First-principles data

With r2SCAN+rVV10, we obtain for (NH4)2HPO3·H2O in P21/c, #14 an E_f of -0.96 eV per atom.